| crystal | method | result |
|---|---|---|
| monoclinic ZrTe3(101) on a monoclinic HfO2(111) substrate, lattice match 2 | r2SCAN+rVV10 | shortest distance across 2.21 Å; interface dipole 0.260 eV |
| cubic LaZn(100) on an orthorhombic La3TaO7(001) substrate | r2SCAN+rVV10 | shortest distance across 2.29 Å |
| Pm-3m NiAl(110) on I4/mmm Bi2O2Te(103) | r2SCAN+rVV10 | shortest distance across 1.85 Å |
| R-3m PtCoO2(0001) on P-3m1 ZrS2(0001) | r2SCAN+rVV10 | shortest distance across 2.22 Å; interface dipole -0.10 eV |
| cubic YSe(100) on a cubic ZnS(110) substrate | r2SCAN+rVV10 | shortest distance across 2.64 Å; interface dipole -1.62 eV |
| orthorhombic IrSi(101) on a cubic TiN(100) substrate | r2SCAN+rVV10 | shortest distance across 1.89 Å; contact potential 2.37 eV |
| rutile RuO2(110) on a cubic CsHgF3(100) substrate | r2SCAN+rVV10 | shortest distance across 2.04 Å; interface dipole 0.84 eV |
| tetragonal Pb2ZrTiO6(100) [perovskite (110)] on an orthorhombic Sr2Ta2O7(010) substrate | r2SCAN+rVV10 | shortest distance across 2.38 Å |
| Pm-3m RuAl(100) on Pnma Sb2Se3(100) | r2SCAN+rVV10 | shortest distance across 2.38 Å; interface dipole 0.137 eV |
| fcc Ag(100) on a cubic OsSi(100) substrate | r2SCAN+rVV10 | shortest distance across 2.47 Å; interface dipole -0.67 eV |
| cubic InP(100) on a cubic Si(100) substrate | r2SCAN+rVV10 | shortest distance across 2.24 Å |
| orthorhombic NiSi(111) on a trigonal Sm2O2S(01-11) substrate | r2SCAN+rVV10 | shortest distance across 1.70 Å; interface dipole 1.33 eV |
| cubic TiN(100) on a rock-salt NaI(100) substrate, lattice match 2 | r2SCAN+rVV10 | shortest distance across 3.34 Å; interface dipole 0.167 eV |
| P63mc Ru7B3(0001) on Fm-3m Rb2SnCl6(111) | r2SCAN+rVV10 | shortest distance across 2.33 Å; interface dipole -0.186 eV |
| tetragonal Hf5Te4(110) on a trigonal SrZn2P2(0001) substrate | r2SCAN+rVV10 | shortest distance across 2.70 Å; interface dipole -0.505 eV |
| zinc-blende ZnTe(100) on an orthorhombic Ba3P4(110) substrate | r2SCAN+rVV10 | shortest distance across 2.29 Å |
| Fm-3m ZrN(100) on C2/c LuNbO4(010) | r2SCAN+rVV10 | shortest distance across 2.13 Å; interface dipole -2.03 eV |
| Fm-3m DyH2(110) on F-43m ScPdSb(110) | r2SCAN+rVV10 | shortest distance across 2.20 Å; interface dipole -2.24 eV |
| hexagonal MnBi(10-10) on a cubic TiPtSn(110) substrate | r2SCAN+rVV10 | shortest distance across 2.79 Å; interface dipole -0.01 eV |
| hexagonal WC(10-10) on a 4H SiC(10-10) substrate | r2SCAN+rVV10 | shortest distance across 1.56 Å; interface dipole 0.95 eV |
| body-centered tetragonal In(101) on a tetragonal AgInS2(101) substrate | r2SCAN+rVV10 | shortest distance across 2.64 Å; interface dipole -1.16 eV |
| tetragonal WSi2(001) on an orthorhombic CaSO4(010) substrate | r2SCAN+rVV10 | shortest distance across 1.97 Å; interface dipole 1.22 eV |
| cubic LaPt2(111) on a trigonal SiO2(10-10) substrate | r2SCAN+rVV10 | shortest distance across 2.28 Å |
| Fm-3m ErAs(100) on Amm2 KNbO3(100) | r2SCAN+rVV10 | shortest distance across 2.29 Å; interface dipole 1.92 eV |
| cubic C(110) on a tetragonal FeGa3(101) substrate | r2SCAN+rVV10 | shortest distance across 1.96 Å |
| monoclinic TaSb2(10-1) on a cubic BeS(110) substrate | r2SCAN+rVV10 | shortest distance across 3.11 Å; interface dipole -0.07 eV |
| Fm-3m VN(100) on Cmce CoGe2(110) | r2SCAN+rVV10 | shortest distance across 1.79 Å; contact potential -0.856 eV |
| SiO2(100) [I-42d] on a chalcopyrite AgAlTe2(110) substrate | r2SCAN+rVV10 | shortest distance across 1.68 Å |
| Pmmn Cu3Al(100) on F-43m SiC(110) | r2SCAN+rVV10 | shortest distance across 1.98 Å; interface dipole -0.06 eV |
| β-Mo2N(101) on a HfO2(011) [Pbca] substrate | r2SCAN+rVV10 | shortest distance across 2.08 Å; interface dipole 0.376 eV |
| monoclinic TaSb2(001) on a monoclinic HfO2(11-1) substrate | r2SCAN+rVV10 | shortest distance across 2.09 Å; interface dipole -0.06 eV |
| Cmcm CaAg(111) on C2/m GaTe(20-1) | r2SCAN+rVV10 | shortest distance across 2.94 Å; interface dipole -0.71 eV |